Simulation summary

- FeGeSe [P21/c]: DFT (r2SCAN) B/G 1.22, speed of sound (longitudinal) 6.01 km s⁻¹, speed of sound (transverse waves) 3.76 km s⁻¹, mean sound velocity v_m 4.14 km s⁻¹, Debye temperature θ_D 495 K, theoretical minimum κ_L 1.2 W/mK
- ScIrIn5 [P4/mmm]: DFT (r2SCAN) (remark: metallic, and in good metals electrons carry most of the heat) B/G 2.59, speed of sound (longitudinal) 3.87 km s⁻¹, speed of sound (transverse waves) 1.96 km s⁻¹, mean sound velocity v_m 2.19 km s⁻¹, Debye temperature θ_D 233 K, theoretical minimum κ_L 0.55 W/mK
- 27R-SiC: DFT (r2SCAN) B/G 1.12, speed of sound (longitudinal) 12.4 km s⁻¹, speed of sound (transverse waves) 7.93 km s⁻¹, mean sound velocity v_m 8.71 km s⁻¹, Debye temperature θ_D 1191 K, theoretical minimum κ_L 3.3 W/mK; vs lab value: SiC (P63mc): transverse speed of sound 7.62 km/s (ceramic, pressureless sintered Regular Hexoloy, residual porosity, density 3.152 g/cm3, ultrasonic); SiC (phase not stated): longitudinal speed of sound 11.94 km/s (typical polycrystalline ceramic, density 3.16 g/cm3), Debye temperature 1200 K (298 K)
- CsYbBr3 [Pm-3m]: r2SCAN+rVV10 B/G 1.74, speed of sound (longitudinal) 2.99 km s⁻¹, speed of sound (transverse waves) 1.71 km s⁻¹, mean sound velocity v_m 1.90 km s⁻¹, Debye temperature θ_D 171 K, theoretical minimum κ_L 0.33 W/mK